Simulation summary

Within PET-OMAD-S (machine-learned potential), ScPt$_{2}$Ga (P4/mmm, no. 123) is found to have an elastic stiffness coefficient c$_{44}$ of 38.29 GPa, a Hill-averaged Poisson ratio of 0.372, a longitudinal sound speed in the polycrystalline material of 4.053 km/s, a transverse sound velocity v$_{t}$ of the polycrystalline aggregate of 1.828 km/s and a Debye temperature from elastic constants of 243.6 K. ScLa2Y (P4/mmm) was studied in PET-OMAD-S (machine-learned potential) (remark: doubtful: it relaxed to a cell whose proportions differ from the given one's by over 8%), where its elastic stiffness coefficient c$_{44}$ equals 23.55 GPa, its Hill-averaged Poisson ratio equals 0.365, its longitudinal sound speed in the polycrystalline material equals 2.875 km/s, its transverse sound velocity v$_{t}$ of the polycrystalline aggregate equals 1.327 km/s and its Debye temperature from elastic constants equals 142.3 K. RhAu$_{2}$Zn$_{4}$ (I4/mmm, no. 139) was studied in PET-OMat-S (machine-learned potential), where its elastic stiffness coefficient c$_{44}$ equals 55.89 GPa, its Hill-averaged Poisson ratio equals 0.325, its longitudinal sound speed in the polycrystalline material equals 4.018 km/s, its transverse sound velocity v$_{t}$ of the polycrystalline aggregate equals 2.046 km/s and its Debye temperature from elastic constants equals 267.3 K. CaInBr3 (R3m) was studied in PET-OMAD-S (machine-learned potential), where its elastic stiffness coefficient c$_{44}$ equals 11.87 GPa, its Hill-averaged Poisson ratio equals 0.308, its longitudinal sound speed in the polycrystalline material equals 2.752 km/s, its transverse sound velocity v$_{t}$ of the polycrystalline aggregate equals 1.448 km/s and its Debye temperature from elastic constants equals 145.7 K.